DFT (r2SCAN) predicts that SmAg2Sn2 [I4/mmm] has a volume of the unit cell (10 atoms) of 237.7 Å³. rev-vdW-DF2 gives MoSnS2Se2 [Pm] a cell volume (Z = 1) of 138.8 Å³ and a volume per atom of 23.13 Å³. EAM (force field) predicts that Ti4WCo3 [P4/mmm] has a volume of the unit cell (8 atoms) of 119.5 Å³. PET-OMat-S (machine-learned potential) gives Ba3CaMg4P4H4 [I4mm] a conventional cell volume of 682.2 Å³ and a number of formula units Z of 2.